Computed values

Q: What does r2SCAN+rVV10 give for ramanite-(Cs) (CsB5O6(OH)4·2H2O)?
A: The number of electrons in occupied 2p states per O atom is 4.9 and the occupied O 2p band center relative to the valence band maximum is -2.74 eV.

Q: What does DFT-r2SCAN give for Mo5 Pt1 V6 (Immm)?
A: The number of electrons in occupied 3d states per V atom is 3.8, the occupied V 3d band centre relative to EF is -1.93 eV, the number of electrons in occupied 4d states per Mo atom is 5.4, the occupied Mo 4d band centre relative to EF is -2.35 eV, the number of electrons in occupied 5d states per Pt atom is 8.8 and the occupied Pt 5d band centre relative to EF is -4.68 eV.

Q: What does DFT-r2SCAN give for FeNi2ZnC (P4/mmm)?
A: The number of electrons in occupied 3d states per Fe atom is 6.7, the occupied Fe 3d band centre relative to EF is -2.71 eV, the number of electrons in occupied 3d states per Ni atom is 8.8, the occupied Ni 3d band centre relative to EF is -2.13 eV, the number of electrons in occupied 3d states per Zn atom is 10 and the occupied Zn 3d band centre relative to EF is -7.26 eV.

Q: What does DFT-r2SCAN give for Cu5 Nd5 O13 (P2/m)?
A: The number of electrons in occupied 5d states per Nd atom is 1.2, the occupied Nd 5d band centre relative to EF is -4.21 eV, the number of electrons in occupied 3d states per Cu atom is 9.2, the occupied Cu 3d band centre relative to EF is -3.16 eV, the number of electrons in occupied 2p states per O atom is 5.0 and the occupied O 2p band centre relative to EF is -3.89 eV.

Q: What does r2SCAN+U+rVV10 give for Ag2 Cl8 Cu1 Pu1 (P-1)?
A: The number of electrons in occupied 4d states per Ag atom is 9.8, the occupied Ag 4d band center relative to the valence band maximum is -2.02 eV, the number of electrons in occupied 3d states per Cu atom is 9.4, the occupied Cu 3d band center relative to the valence band maximum is -3.54 eV, the number of electrons in occupied 6d states per Pu atom is 2.1 and the number of electrons in occupied 5f states per Pu atom is 4.9.

Task: estimate the DFT-r2SCAN result for Ag3 Cu1 Sn4 Sr2 (P-4m2).
Answer: number of electrons in occupied 3d states per Cu atom 9.8, occupied Cu 3d band centre relative to EF -2.87 eV, number of electrons in occupied 4d states per Ag atom 9.8, occupied Ag 4d band centre relative to EF -5.28 eV, number of electrons in occupied 5s states per Sn atom 1.6 and occupied Sn 5s band centre relative to EF -7.30 eV

Task: estimate the DFT-r2SCAN result for As3 Pt4 Sn1 Sr2 (P-4m2).
Answer: number of electrons in occupied 4s states per As atom 1.7, occupied As 4s band centre relative to EF -11.70 eV, number of electrons in occupied 4p states per As atom 3.7 and occupied As 4p band centre relative to EF -4.27 eV

Task: estimate the DFT-r2SCAN result for FePd2Au (P4/mmm).
Answer: number of electrons in occupied 3d states per Fe atom 6.4, occupied Fe 3d band centre relative to EF -3.94 eV, number of electrons in occupied 4d states per Pd atom 9.4, occupied Pd 4d band centre relative to EF -2.84 eV, number of electrons in occupied 5d states per Au atom 9.7 and occupied Au 5d band centre relative to EF -4.74 eV